Calculated properties

When olivine-type NaGdGeO$_4$ (for T = 600 K) is calculated with r2SCAN meta-GGA, the lattice contribution to the thermal conductivity along a within one grain of size 100 nm is 1.5 W m-1 K-1, the single-grain lattice thermal conductivity κ$_l$ (b axis, 100 nm grain) is 2.1 W m-1 K-1 and the intragranular κ$_{lat}$ along the c axis (grain size 100 nm) is 1.6 W m-1 K-1.
When pyrite-type nickel(II) fluoride is calculated with r2SCAN meta-GGA, the formation energy is -2.22 eV/atom. Measurements on NiF2 (TiO2 type) find a formation enthalpy of -2.25 eV/atom.
We ran r2SCAN meta-GGA on the La-Ni compound LaNi$_2$ (I4$_1$/amd, #141) and found that its unscreened Drude ħω_p is 2.96 eV, its smallest principal Drude plasma energy ħω_p is 2.17 eV, its lowest bulk plasmon energy is 9.70 eV, its α$_s$ (opaque sample) is 42 %, its light transmittance τ$_v$ of a 10 nm layer is 17 % and its width of the energy range where the principal components of Re ε differ in sign is 0.00 eV.
When the Fe-Pd compound FePd$_6$ (C2/m, #12) is calculated with r2SCAN meta-GGA, the formation energy is -0.11 eV/atom.
We ran HSE06 hybrid DFT on Ca2Cu2AsP (P-6m2) and found that its calculated smallest direct gap is 1.30 eV, its calculated fundamental gap including spin–orbit effects is 0.41 eV and its calculated min. direct gap (incl. SOC) is 1.27 eV.
When rutile iridium oxide is calculated with optB86b-vdW, the D(E) averaged from about 0.4 eV below to about 0.4 eV above E$_F$ is 0.474 states/eV per atom.
When the La-Ni compound La$_2$Ni$_{17}$ (R$\bar{3}$m, #166) is calculated with HSE06 hybrid DFT, the D(E) averaged from about 0.4 eV below to about 0.4 eV above E$_F$ is 0.379 states/eV per atom, the spin polarization near E$_F$ is -33.70 % and the highest spin magnetic moment among all atomic sites is 0.915 μB.
When BaPt4In (F-43m) is calculated with r2SCAN meta-GGA, the mean Bader atomic volume of barium is 20.6 Å^3, the mean Bader atomic volume of platinum is 19.7 Å^3 and the mean Bader atomic volume of indium is 19.0 Å^3.
We ran r2SCAN meta-GGA on the (21-30) surface of η-Cu2In (P63/mmc) (ending in 2 Cu over CuIn) and found that its vacuum work function is 4.50 eV.
We ran r2SCAN meta-GGA on strontium lanthanum germanide (SrLa$_3$Ge$_8$) (P$\bar{4}$m2, #115) and found that its volume is 24.4 Å^3/atom.
When Ca$_2$Cd$_3$Se$_4$Te (Cm, #8) (under uniaxial strain of +2.25% in the [100] direction) is calculated with HSE06 hybrid DFT, the volume is 25.8 Å^3/atom.
When a Mo$_2$N(101)/hexagonal BN(0001) junction, lattice match 2 is calculated with r2SCAN+rVV10 (remark: this method failed a lab check: work of separation), the ideal work of separation (W$_{sep}$) is 0.764 J m⁻².